Computed values

Within r2SCAN+U, KFeCl3 in Pnma is found to have a cell volume V of 478.2 Å³ and a number of atoms in the cell of 20. Within HSE06, orthorhombic NbAu₅ in Cmmm is found to have a cell volume (12 atoms) of 211.2 Å³ and a volume per atom of 17.60 Å³.